A neutral Sr vacancy in Sr3Ga3Ge2SbO14 [P321] (Sr-rich) was studied in r2SCAN meta-GGA, where its ΔEf equals 11.05 eV. trigonal LiYBe₂H₈ [No. 164] was studied in r2SCAN meta-GGA, where its energy above hull (E_hull) equals 28 meV atom⁻¹, its atomisation energy per atom equals 3.01 eV per atom and its ρ equals 1.79 g/cc. tetragonal Ca₃PdAg₂(1 0 3) surface [No. 123] (Ca₃PdAg₂ termination above Ca₃PdAg₂) was studied in r2SCAN meta-GGA, where its mean tensile surface stress (τ11 + τ22)/2 equals 0.5 N/m. half-Heusler HfIrSb(1 0 0) surface (HfSb termination above Ir and, on the other side, Ir termination above HfSb) was studied in r2SCAN meta-GGA, where its mean surface excess energy per unit area equals 2.19 J m-2 and its mean direction-averaged surface stress (tensile positive) equals 1.6 N/m. Within MACE-MPA-0+D3(BJ) (machine-learned potential), C replacing S in chalcopyrite CuGaS₂ (on 1 of 16 sublattice sites) is found to have a ΔE_sub of 3.51 eV. Within r2SCAN meta-GGA, tetragonal MnIr₅Al₄ [No. 123] is found to have a largest sphere-integrated spin magnetic moment of 3.92 μB. Within r2SCAN meta-GGA, monoclinic SrMgP₂O₇ [No. 14] is found to have a ⟨q_Bader⟩(Sr) of 1.71 e, a ⟨q_Bader⟩(Mg) of 1.78 e, a ⟨q_Bader⟩(P) of 3.88 e and a ⟨q_Bader⟩(O) of -1.61 e. the YSb/AlGaAs₂(001) metal-semiconductor junction was studied in r2SCAN meta-GGA, where its interfacial energy equals 0.49 J m-2. Within r2SCAN meta-GGA, tetragonal LaIr₂B₂N [No. 139] is found to have an electric field gradient (EFG) Vzz at nitrogen nuclei of 1.40 ×10²¹ V/m², an EFG asymmetry parameter η at the N site of 0.00, an abs(CQ) for N of 0.694 MHz and a highest ν_NQR(N) of 0.521 MHz. orthorhombic BaSbO₂Cl(1 0 0) surface [No. 63] (5.8-Å-thick slab) was studied in HSE06 hybrid DFT, where its ⟨dNN⟩ equals 2.354 Å, its slab thickness d between the centres of the outermost atoms equals 9.921 Å and its minimum distance between any two atoms equals 1.961 Å. Within r2SCAN meta-GGA, tetragonal TiNbZn [No. 129] is found to have a N(EF) of 0.70 per eV per atom. rhombohedral AuGaS₂ [No. 166] was studied in DFT (PBEsol), where its atomic volume equals 19.8 Å³ per atom. BaPtIn2Ge [I4mm] was studied in r2SCAN meta-GGA, where its Re εr at 633 nm wavelength equals 1.2 and its dielectric loss factor ε″ at 633 nm wavelength equals 22. Within r2SCAN+rVV10 with HSE06 band edges, a Bi vacancy in orthorhombic Ba₂MgBi₂ [No. 36] (at (0, 0.44, 0.79), Wyckoff 4a) is found to have a number of singly occupied orbitals in the +2 charge state of 1, a number of singly occupied orbitals in the +1 charge state of 0.00 and a number of singly occupied orbitals in the 0 charge state of 1. Within r2SCAN meta-GGA, Cu3VTe2Se2 [Cmm2] is found to have an energy above hull (E_hull) of 2 meV atom⁻¹, an atomisation energy per atom of 3.68 eV per atom, a ρ of 5.73 g/cc and a spin-orbit-corrected formation energy per atom of -0.433 eV per atom. S on F's site in Hg2(AsO4)F [C2/c] (in equilibrium with the phases into which the crystal would decompose) was studied in r2SCAN with HSE06 band edges (remark: further charges may be stable), where its ΔEf(q = +2) with the Fermi energy at the VBM equals 4.01 eV, its ΔEf(q = +1) with the Fermi energy at the VBM equals 4.52 eV, its ΔEf(q = 0) with the Fermi energy at the VBM equals 5.76 eV and its ΔEf(q = -1) with the Fermi energy at the VBM equals 6.92 eV.